Calculated properties

| Compound | Symmetry | Method | Result |
|---|---|---|---|
| Ni8O7 | Pmmm | r2SCAN | unit cell volume 139.8 Å³; number of formula units Z 1 |
| Fe2Mo3O8 | P63mc | PBEsol | volume of the conventional unit cell 280.0 Å³; number of atoms in the cell 26 |
| CuO | P42/mmc | vdW-DF-cx | cell volume V 43.40 Å³; number of atoms in the cell 4; volume per atom 10.85 Å³ |
| Ga2Al3As5 | Cm | HSE06 | unit-cell volume 458.9 Å³; number of atoms in the cell 20 |